Formula, Space group, Functional, Maximum phonon frequency at Γ (simulation cell) [1/cm]
BaBiCs, No. 129, optB88-vdW, 106.7